DFT results

ordered Cd0.8Zn0.2Te (R3m, rhombohedral); r2SCAN+rVV10, harmonic; top of the phonon spectrum by r2SCAN 189 cm⁻¹; vibrational entropy at 298 K by r2SCAN 93.8 J/(mol K); most imaginary phonon (negative, or 0 if there is none) by r2SCAN 0 cm⁻¹; mean frequency of Te's vibrations by r2SCAN 108 cm⁻¹; mean force constant of Te by r2SCAN 106 N/m